First-principles data

According to r2SCAN meta-GGA, Cu1 Ta5 [P4/mmm, #123] has a cell volume V of 101.9 Å³ and a number of atoms in the cell of 6.
According to DFT (PBEsol), C1 Sn1 [P63mc, #186] has a cell volume V (Z = 4) of 127.4 Å³.
According to DFT (PBEsol), In1 O6 Sr2 Ta1 [Fm-3m, #225] has a cell volume V of 543.7 Å³ and a number of atoms in the cell of 40.
At the r2SCAN meta-GGA level, LiBi [P4/mmm] shows a cell volume V of 47.83 Å³ and a number of formula units Z of 1.
According to TM, Fe1 Ga1 Mn1 Pd1 [F-43m, #216] has a cell volume V (16 atoms) of 205.3 Å³.
At the DFT (PBEsol) level, Ag2 Al2 S3 Se1 [C2, #5] shows a cell volume V (16 atoms) of 343.3 Å³.
At the r²SCAN+rVV10 level, Cs2PbClBr5 [I4mm] shows a cell volume V (Z = 2) of 627.8 Å³.
According to WC, Zr3TiC2Pb2 [P3m1] has a cell volume V of 141.0 Å³, a number of atoms in the cell of 8 and a volume per atom of 17.63 Å³.
According to DFT (PBEsol), AlIn2GaO6 [R3] has a cell volume V (hexagonal axes, 30 atoms) of 326.0 Å³.
At the DFT (PBE) level, Ruddlesden–Popper Sr3V2O7 shows a cell volume V of 303.8 Å³, a number of atoms in the cell of 24 and a volume per atom of 12.66 Å³.
According to HSE06 hybrid DFT, Cs1 F1 Ge1 O1 [Pna21, #33] has a cell volume V of 421.4 Å³ and a number of formula units Z of 4.
According to DFT-LDA, Ag1 O2 Pd1 [Pmmm, #47] has a cell volume V of 52.01 Å³, a number of formula units Z of 1 and a volume per atom of 13.00 Å³.
At the r2SCAN meta-GGA level, Li1 Na1 Po2 S2 Se2 [F222, #22] shows a cell volume V (32 atoms) of 789.0 Å³.
According to r2SCAN meta-GGA, ZrMoGa3 [P-1] has a cell volume V of 1339 Å³ and a number of formula units Z of 16.
According to r2SCAN meta-GGA, Bi1 Li1 O3 [R-3c, #167] has a cell volume V (hexagonal axes, Z = 6) of 355.7 Å³ and a volume per atom of 11.86 Å³.
According to r2SCAN meta-GGA, Bi2 F4 S1 [P42/mnm, #136] has a cell volume V (Z = 2) of 207.9 Å³.
According to r²SCAN+rVV10, Zn3CoTe5 [Pmma] has a cell volume V (18 atoms) of 468.9 Å³.
According to PET-OMAD-S (machine-learned potential), C3 Ta1 Ti5 [P31m, #157] has a cell volume V of 117.4 Å³ and a number of atoms in the cell of 9.
At the DFT-LDA level, Sn1 Te1 [Pnma, #62] shows a cell volume V (8 atoms) of 243.0 Å³.
According to r2SCAN meta-GGA, Ir2 Si1 Y1 [I41/amd, #141] has a cell volume V (Z = 8) of 569.9 Å³.
At the EAM (force field) level, Al1 Co1 [P6/mmm, #191] shows a cell volume V (6 atoms) of 97.39 Å³ and a volume per atom of 16.23 Å³.
According to SevenNet-0 (machine-learned potential), NaBa2LaTi4O12 [P4/mmm] has a cell volume V of 250.8 Å³, a number of formula units Z of 1 and a volume per atom of 12.54 Å³.
At the DFT (PBEsol) level, Au1 F6 Ru1 [R-3m, #166] shows a cell volume V (hexagonal axes) of 315.1 Å³, a number of formula units Z of 3 and a volume per atom of 13.13 Å³.
According to DFT (PBE), MgZnSi2N4 [P21] has a cell volume V of 171.2 Å³ and a number of atoms in the cell of 16.
According to r2SCAN meta-GGA, Lu1 Pt1 Sn1 [P-62m, #189] has a cell volume V of 187.7 Å³ and a number of formula units Z of 3.
At the r²SCAN+U level, La3 O6 Ti1 [P-1, #2] shows a cell volume V of 323.4 Å³ and a number of formula units Z of 2.
According to r2SCAN meta-GGA, Al2 Ga1 In3 P6 [P-4m2, #115] has a cell volume V of 275.3 Å³ and a number of atoms in the cell of 12.
At the r2SCAN meta-GGA level, Au2 Li1 P2 [I4/mmm, #139] shows a cell volume V (10 atoms) of 181.2 Å³.
At the MS1 level, Al5 Ga1 P5 Sb1 [P3m1, #156] shows a cell volume V of 264.0 Å³, a number of formula units Z of 1 and a volume per atom of 22.00 Å³.
At the r2SCAN meta-GGA level, Li16Ga15AlO32 [R-3m] shows a cell volume V (hexagonal axes, 192 atoms) of 1674 Å³.
According to DFT (PBEsol), K1 S2 Y1 [R-3m, #166] has a cell volume V (hexagonal axes) of 299.5 Å³ and a number of atoms in the cell of 12.
According to r2SCAN meta-GGA, Ag1 Ba1 H6 Ir1 [F-43m, #216] has a cell volume V of 441.7 Å³, a number of formula units Z of 4 and a volume per atom of 12.27 Å³.